Magnéli phase tetravanadium heptoxide; HSE06 hybrid DFT; bulk modulus in HSE06 222.9 GPa; shear modulus in HSE06 99 GPa; Young's modulus in HSE06 259 GPa
popovite (Cu5O10As2); HSE06 hybrid DFT; bulk modulus in HSE06 82 GPa; shear modulus in HSE06 44 GPa; Young's modulus in HSE06 111 GPa
VLiCs2O4 in Cmc21; HSE06 hybrid DFT; bulk modulus in HSE06 27 GPa; shear modulus in HSE06 11 GPa; Young's modulus in HSE06 29 GPa